crystal  symmetry  case  functional  lowest optical phonon at the zone centre (negative if imaginary) [cm⁻¹]  mean linear thermal expansion coefficient at 300 K [10⁻⁶/K]  mean Grüneisen parameter at 300 K  heat capacity at constant pressure at 300 K [J/(mol K)]  entropy at 298.15 K [J/(mol K)]  observed
half-Heusler LuPtSb  F-43m  -  GGA-PBEsol  140.1  9.217  1.791  73.68  120.72  -
nickeline (AsNi)  -  under 8 GPa pressure  GGA-PBEsol  135.5  9.353  1.824  47.76  62.46  AsNi (P63/mmc) at ambient pressure: standard entropy 45.38 J/(mol K) (single crystal, 298.15 K)